We ran r2SCAN+rVV10 on C9H18N2O4 (P21) and found that its 46 component of the elastic stiffness tensor in Voigt notation is -2.1 GPa.
When F2 Ga2 O4 Si1 (#62) is calculated with r²SCAN, the incompressibility is 150 GPa.
When Fe1 Na3 O4 (#13) is calculated with r2SCAN+U, the theoretical minimum direct band gap is 1.43 eV.
When a MoSeTe/Mo0.25W0.75S2 van der Waals heterostructure is calculated with r2SCAN+rVV10 with HSE06 band edges (remark: this method failed a lab check: barrier for holes), the E_v(Mo0.25W0.75S2) - E_v(MoSeTe) is -0.921 eV.
We ran DFT-LDA on Ag3 Mo5 (#12) (remark: doubtful: it includes the strain energy of another functional's geometry) and found that its ΔH_f is 0.51 eV per atom.
When substitutional vanadium on the Ca site in Ag1 Bi1 Ca2 S4 (#42) is calculated with r2SCAN with HSE06 band edges, the zero-phonon line for electron capture in charge state +1 is 0.80 eV, the reorganization energy for electron capture by the q = +1 defect is 0.37 eV, the mean phonon energy ħω for electron capture at q = +1 is 28 meV, the lower limit on the Huang–Rhys factor for electron capture by a center of charge +1 is 13.2, the classical energy barrier to non-radiative electron capture by the defect in charge state +1 is 0.13 eV and the emission peak energy for radiative electron capture in charge state +1 is 0.43 eV.
We ran GGA-PBEsol on Zn3HgS2Se2 (C2) and found that its incompressibility is 67 GPa.
When Se1 Sn1 Te3 Zn2 (#8) is calculated with GGA-PBEsol, the transverse acoustic velocity v_T in polycrystalline form is 1.833 km/s and the θ_D from elastic constants is 196.8 K.
When Cu10 La1 Ni2 (#69) is calculated with r²SCAN, the lightness (L*) is 82, the a* coordinate in CIELAB color space is -1, the b* coordinate in CIELAB colour space is 4 and the chroma (C*_ab) is 4.
We ran r2SCAN+U on Sr7LaFe8O24 (Pm-3m) and found that its nearest-neighbour bond length d(Fe–O) is 1.92 Å, its nearest-neighbour bond length d(La–O) is 2.68 Å and its nearest-neighbour bond length d(Sr–O) is 2.72 Å.
When Ga2 Ir1 Pd1 (#123) is calculated with r²SCAN, the 11 component of the elastic stiffness tensor in Voigt notation is 334 GPa, the 12 component of the elastic stiffness tensor in Voigt notation is 94.2 GPa, the 13 component of the elastic stiffness tensor in Voigt notation is 159 GPa, the 33 component of the elastic stiffness tensor in Voigt notation is 228 GPa, the 44 component of the elastic stiffness tensor in Voigt notation is 43.6 GPa and the 66 component of the elastic stiffness tensor in Voigt notation is 47.0 GPa.
When CsFePuCl6 (C2) is calculated with r2SCAN+U+rVV10, the VB1–VB2 splitting in the spin channel of the VBM is 0.16 eV and the ΔE to VB top of opposite spin is 1.95 eV.